Simulation summary

CaLaSi4 (I-4m2) / DFT-r2SCAN / incompressibility: 74 GPa
zinc blende Sn0.5Ge0.5 / r2SCAN+rVV10 / incompressibility: 57 GPa
TiFeIr6 (No. 123) / DFT-r2SCAN / incompressibility: 315 GPa
Cd6S5O (No. 146) / MACE-MPA-0 (machine-learned potential) / incompressibility: 58 GPa
SrRhIrSi2 (I-4m2) / DFT-r2SCAN / incompressibility: 103 GPa
ordered Cd0.25Mg0.75S0.75Te0.25 (No. 160) / N12 / incompressibility: 52 GPa
NbCo2B4 (Immm) / DFT-r2SCAN / incompressibility: 304 GPa
Sc2Al (No. 194) / DFT-r2SCAN / incompressibility: 74 GPa
NbRuSi (P4/nmm) / MACE-MPA-0 (machine-learned potential) / incompressibility: 191 GPa
TlNb12Te16 (No. 8) / r2SCAN+rVV10 / incompressibility: 69 GPa
HfMoAs (No. 189) / DFT-r2SCAN / incompressibility: 196 GPa
Sc3PbN (No. 221) / DFT-r2SCAN / incompressibility: 111 GPa
Y2ScN3 (No. 71) / DFT-PBEsol / incompressibility: 181 GPa
Ca2VO4(O2) (No. 14) / r2SCAN+U / incompressibility: 73 GPa
Rb3TlO3 (No. 14) / DFT-r2SCAN / incompressibility: 34 GPa
Y3Cu4Sn2Si2 (No. 71) / DFT-r2SCAN / incompressibility: 101 GPa